- Cs2SrF4 (I4/mmm): r2SCAN+D4 unit cell volume (Z = 2) 333.6 Å³
- CeSe4Cl6 (P-1): r2SCAN+rVV10 unit cell volume (11 atoms) 321.8 Å³